Calculated properties

* Mg<sub>5</sub>BaO<sub>6</sub> (space group #12): DFT (r2SCAN) bulk modulus 127 GPa
* In3Al2N5 (space group I-4m2), neutral Al vacancy, 50-atom cell, from the pure elements: DFT (LDA) (remark: doubtful: it includes the strain energy of another functional's geometry) defect formation energy 9.2 eV
* cesium trivanadate (space group #11): DFT (r2SCAN) elastic constant (C11) 85.5 GPa, elastic constant (C12) 33.9 GPa, elastic constant (C13) 12.1 GPa, elastic constant (C22) 65.3 GPa, elastic constant (C23) 8.5 GPa, elastic constant (C33) 51.8 GPa
* Cs4RbKAs2 (space group P-6m2): r2SCAN+rVV10 electrons per atom (filled shells, Cs 5p) 6.0, band centre from the valence band top (filled shells, Cs 5p) -10.02 eV, electrons per atom (filled shells, Rb 4p) 6.0, band centre from the valence band top (filled shells, Rb 4p) -12.28 eV, electrons per atom (filled shells, K 3p) 6.0, band centre from the valence band top (filled shells, K 3p) -15.12 eV
* CaAg4F6 (space group P1): DFT (r2SCAN) field gradient Vzz (Ca) 0.97 ×10²¹ V/m², field gradient's asymmetry (Ca) 0.47, quadrupole coupling size (Ca) 0.956 MHz, highest NQR line (Ca) 0.200 MHz
* C49 zirconium disilicide, P = 9 GPa: hybrid DFT (HSE06) lowest optical phonon at the zone centre (negative if imaginary) 176.5 cm⁻¹
* Y3BiO7 (space group P-1), Mg on Y's site, site 2i at 0.46 0.99 0.25: r2SCAN with HSE06 band edges emission width at 300 K (electron capture at charge 0) 0.64 eV
* Sc<sub>6</sub>Se<sub>5</sub> (space group #12): DFT (r2SCAN) colour CIELAB (L*) 78, colour CIELAB (a*) -2, colour CIELAB (b*) 20, colour CIELAB (C*) 20
* Au<sub>2</sub>Cu<sub>3</sub>Pd<sub>3</sub> (space group #47): DFT (r2SCAN) bulk modulus 168 GPa
* Zn<sub>2</sub>CdBeS<sub>4</sub> (space group #121): DFT (PBEsol) energy of formation -0.8 eV/atom
* hexagonal HfB<sub>2</sub>(11-20)/triclinic CaGe<sub>2</sub>O<sub>5</sub>(100) interface: r2SCAN+rVV10 shortest distance across 1.41 Å, interface dipole -0.66 eV
* In<sub>2</sub>Ba<sub>3</sub>O<sub>5</sub>Cl<sub>2</sub> (space group #139): DFT (r2SCAN) gap slope with pressure 61.1 meV/GPa, calculated gap slope with log volume -4.16 eV, calculated least direct gap slope with log volume -5.91 eV, hydrostatic bulk modulus 68.2 GPa
* rhombohedral Sb(0001)/X<sub>1</sub>-La<sub>2</sub>SiO<sub>5</sub>(100) interface: r2SCAN+rVV10 shortest distance across 2.99 Å, interface dipole 0.72 eV
* SrHfGe2O6 (space group F-43m): DFT (PBEsol) (remark: doubtful) hole mass (harmonic mean over directions) 1.312 m_e
* GdAl3 (space group R-3m): DFT (r2SCAN) (remark: metallic, and in good metals electrons carry most of the heat) electronic thermal conductivity by Wiedemann Franz at 300 K (PBEsol) 35 W/(m K), bulk over shear modulus 1.32, longitudinal sound speed 5.40 km/s, transverse sound speed 3.31 km/s, mean sound speed 3.66 km/s, Debye temperature 404 K, minimum lattice thermal conductivity 0.92 W/(m K)
* NpLaK<sub>2</sub>S<sub>4</sub> (space group #10): r2SCAN+rVV10 energy of formation -2.1 eV/atom